Computed values

Within r²SCAN+D4, BaSrCa2N8 [P2] (remark: doubtful: it includes the strain energy of another functional's geometry) is found to have an excess enthalpy over a mechanical mixture of C2 SrCaN4 and C2 BaCaN4 of 7.316 meV atom⁻¹.